Calculated properties

Within DFT-LDA, antifluorite Ag2Te in Fm-3m is found to have a unit cell volume (Z = 4) of 278.5 Å³ and a volume per atom of 23.21 Å³.
Ce2 Fe1 O4 in I4/mmm was studied in SevenNet-l3i5 (machine-learned potential) (remark: doubtful: it relaxed to a cell whose proportions differ from the given one's by over 8%), where its unit cell volume equals 195.1 Å³ and its number of formula units Z equals 2.
Within GGA-PBEsol, Co4 Lu1 P2 in P42/mnm is found to have a unit cell volume of 165.7 Å³, a number of formula units Z of 2 and a volume per atom of 11.84 Å³.
orthorhombic Ti<sub>2</sub>Tl<sub>2</sub>O<sub>5</sub> in Pbam was studied in r²SCAN, where its unit cell volume equals 269.1 Å³ and its number of formula units Z equals 2.